Task: estimate the r2SCAN meta-GGA result for BaPtSb in P-6m2.
Answer: intrinsic resistivity at 300 K 43 μΩ·cm

Task: estimate the r2SCAN meta-GGA result for BaCu2B2 in I4/mmm.
Answer: intrinsic resistivity at 300 K 17 μΩ·cm

Task: estimate the r2SCAN meta-GGA result for SrAuIn3 in I4mm.
Answer: intrinsic resistivity at 300 K 15 μΩ·cm

Q: What does r2SCAN meta-GGA give for BaPtZnAl2 in I4mm?
A: The intrinsic resistivity at 300 K is 42 μΩ·cm.

Task: estimate the PBEsol with spin–orbit coupling result for ordered YSb0.2P0.8 in R-3m.
Answer: intrinsic resistivity at 300 K 33 μΩ·cm

Task: estimate the DFT (PBEsol) result for ordered Sc2In0.5Al0.5 in P-6m2.
Answer: intrinsic resistivity at 300 K 76 μΩ·cm

Task: estimate the DFT (PBEsol) result for Sc2MgZn in P4/mmm (on the lattice of Sc2AgZn).
Answer: intrinsic resistivity at 300 K 44 μΩ·cm

Task: estimate the DFT (PBEsol) result for Ba3La in I4/mmm.
Answer: intrinsic resistivity at 300 K 49 μΩ·cm

Q: What does r2SCAN meta-GGA give for ScPtAgIn in F-43m (remark: doubtful: two programs disagree under PBEsol)?
A: The intrinsic resistivity at 300 K is 23 μΩ·cm.

Task: estimate the r2SCAN meta-GGA result for Y4AsS3 in I4/mmm (on the lattice of Y4SbS3).
Answer: intrinsic resistivity at 300 K 31 μΩ·cm

Q: What does DFT (PBEsol) give for Sc3ZrSn2 in P-4m2?
A: The intrinsic resistivity at 300 K is 72 μΩ·cm.

Task: estimate the r2SCAN meta-GGA result for ScNb2Zn6 in P6/mmm (remark: doubtful).
Answer: intrinsic resistivity at 300 K 66 μΩ·cm

Q: What does DFT (PBEsol) give for Nb3W5 in Cmmm?
A: The intrinsic resistivity at 300 K is 4 μΩ·cm.

Task: estimate the PBEsol with spin–orbit coupling result for MgPd2Sb in Fm-3m.
Answer: intrinsic resistivity at 300 K 28 μΩ·cm

Task: estimate the DFT (PBEsol) result for MoW2 in Cmme.
Answer: intrinsic resistivity at 300 K 6 μΩ·cm

Q: What does r2SCAN meta-GGA give for CoCuAl2 in Cmme (on the lattice of IrCuAl2) (remark: doubtful)?
A: The intrinsic resistivity at 300 K is 23 μΩ·cm.